Calculated properties

We ran r2SCAN meta-GGA on the (110) surface of EuSn3 (Pm-3m) (outermost layer half a layer of Sn, subsurface EuSn) and found that its moment within spheres of topmost atoms (Eu) is 6.87 μB.

We ran r2SCAN meta-GGA on the (103) surface of Ba2Mn3Sb2O2 (I4/mmm) (outermost layer half a layer of MnO, subsurface BaMn) and found that its moment within spheres of topmost atoms (Mn) is 3.98 μB.